First-principles data

With r2SCAN, we obtain for Ca2CuNiGe2 [P-4m2] a V/N of 19.4 Å³/atom.
Calculations on Ta3Nb4Rh intermetallic [No. 123] with PBEsol yield a V/N of 17.1 Å³/atom.
With r2SCAN, we obtain for BaRhGa6 [P4/mmm] a V/N of 19.9 Å³/atom.
With r2SCAN, we obtain for the lanthanum tin germanide La6SnGe [No. 123] a V/N of 30.6 Å³/atom.